At the r2SCAN level, BaSrNi2As4 (space group Amm2) shows a bulk modulus of 76 GPa.
In experiments on TlBr (Pm-3m), the bulk modulus is 22.4 GPa (adiabatic). According to AM05, CsCl-type TlBr (space group Pm-3m) has a bulk modulus of 22 GPa.